Computed values

When substitutional fluorine on the selenium site (F_Se) in copper vanadium selenide (Cu3VSe4) (space group P-43m) (growth conditions most conducive to defect formation) is calculated with r2SCAN with HSE06 band edges, the formation energy with Fermi level at valence band top (charge +1) is 1.25 eV, the formation energy with Fermi level at valence band top (charge 0) is 1.87 eV and the formation energy with Fermi level at valence band top (charge -1) is 3.13 eV.
When interstitial Te in MgCdTe2 (space group Pmc21) (in the growth that favours it most) is calculated with r2SCAN+rVV10 with HSE06 band edges (remark: further charges may be stable), the formation energy with Fermi level at valence band top (charge +4) is 1.88 eV, the formation energy with Fermi level at valence band top (charge +3) is 1.31 eV, the formation energy with Fermi level at valence band top (charge +2) is 0.90 eV, the formation energy with Fermi level at valence band top (charge +1) is 1.07 eV, the formation energy with Fermi level at valence band top (charge 0) is 1.55 eV and the formation energy with Fermi level at valence band top (charge -1) is 3.88 eV.